DFT results

Compound & Space group & Functional & Electronic DOS at the Fermi energy [per eV per atom] \\
\hline
Mg3Hf2Ni2 & Cmmm & r²SCAN & 0.41 \\
Y2ZrZn3 & P-3m1 & r²SCAN & 0.53 \\
Ti₃Rh₂Au₃ & P-62m & r²SCAN & 0.73 \\
CrMnFe2N & P4/mmm & r²SCAN & 0.95 \\
ZrRh4Zn2Sn & P4/mmm & r²SCAN & 0.19 \\
Y₈GeTe₄Se₃ & R-3m & r²SCAN+rVV10 & 0.40 \\
ScCo₅Ga₇ & Imm2 & r²SCAN & 0.45 \\
Rb₂AgCl₂F₂ & I4/mmm & r²SCAN & 0.12 \\
Hf4Ir3Cu & I4/mmm & r²SCAN & 0.54 \\
IrCu₆Zn₁₀ & P-31m & r²SCAN & 0.31 \\
YZnAlGe₂ & P3m1 & r²SCAN & 0.16 \\
TiCo₂ & P6₃/mmc & r²SCAN & 1.09 \\